DFT results

Within r²SCAN, the Ba-Rh-Zn-Ga compound BaRhZn2Ga (space group P4/mmm, tetragonal) is found to have an elastic modulus c11 of 177 GPa, an elastic modulus c12 of 14.6 GPa, an elastic modulus c13 of 13.5 GPa, an elastic modulus c33 of 209 GPa, an elastic modulus c44 of 14.9 GPa and an elastic modulus c66 of 18.6 GPa.
Within r2SCAN+U, SmMn2O5 mullite is found to have an elastic modulus c44 of 97.4 GPa, an elastic modulus c55 of 79.4 GPa and an elastic modulus c66 of 78.1 GPa.
Within r²SCAN, Sc4AsPS2 (space group P2/m, monoclinic) is found to have an elastic modulus c11 of 181 GPa, an elastic modulus c12 of 48.8 GPa, an elastic modulus c13 of 61.3 GPa, an elastic modulus c22 of 186 GPa, an elastic modulus c23 of 63.2 GPa and an elastic modulus c33 of 172 GPa.
Within r2SCAN+rVV10, C9H6O (space group P212121, orthorhombic) is found to have an elastic modulus c44 of 4.2 GPa, an elastic modulus c55 of 2.4 GPa and an elastic modulus c66 of 1.6 GPa.